Task: estimate the r2SCAN+rVV10 result for Mg5CaSb4 (I-4m2, No. 119).
Answer: wavenumber of the softest optical phonon -50 cm-1 and top of the phonon spectrum at Γ with the LO–TO correction applied 296 cm-1

Task: estimate the r2SCAN+rVV10 result for PbCsI3 (Cmcm, No. 63).
Answer: wavenumber of the softest optical phonon 24 cm-1 and highest phonon frequency 121 cm-1

Q: What does r2SCAN+rVV10 give for PdK2Se2 (Immm, No. 71)?
A: The wavenumber of the softest optical phonon is 66 cm-1 and the top of the phonon spectrum at Γ with the LO–TO correction applied is 248 cm-1.

Q: What does r2SCAN+rVV10 give for β-SeO2?
A: The wavenumber of the softest optical phonon is 47 cm-1, the top of the phonon spectrum at Γ with the LO–TO correction applied is 956 cm-1, the total width Δω of the hyperbolic spectral ranges is 445 cm-1 and the lowest polar phonon frequency is 150 cm-1.

Q: What does r2SCAN give for TaH (P3_121, No. 152)?
A: The wavenumber of the softest optical phonon is 129 cm-1, the highest Γ-point phonon frequency without LO–TO splitting is 1399 cm-1 and the partial-Hessian vibrational wavenumber of H (other atoms frozen) is 1271 cm-1.

Q: What does r2SCAN+rVV10 give for PdPtP4 (P21/c)?
A: The wavenumber of the softest optical phonon is 129 cm-1 and the top of the phonon spectrum at Γ with the LO–TO correction applied is 504 cm-1.

Q: What does r2SCAN+rVV10 give for TaNaO3 (R3c, No. 161)?
A: The wavenumber of the softest optical phonon is 77 cm-1, the top of the phonon spectrum at Γ with the LO–TO correction applied is 959 cm-1 and the partial-Hessian vibrational wavenumber of Na (other atoms frozen) is 187 cm-1.

Q: What does r2SCAN+rVV10 give for AuSc2GeTe5 (P2/m)?
A: The wavenumber of the softest optical phonon is 15 cm-1 and the top of the phonon spectrum at Γ with the LO–TO correction applied is 254 cm-1.